According to PBEsol, with HSE06's band energies, Cd3In2S6 (R3, no. 146) has an acoustic phonons' share of the holes' resistance, to the nearest 5% of 10 %, a momentum relaxation time of holes of 9 fs, a hole mobility along c, where the crystal is tetragonal, trigonal or hexagonal of 27 cm²/(V s), a hole mobility from full matrix elements, along the best axis of 27 cm²/(V s), a size of the Seebeck coefficient with 10¹⁸ holes per cm³, by that model of 540 μV/K and a holes' density-of-states mass on HSE06's bands of 2.07 mₑ.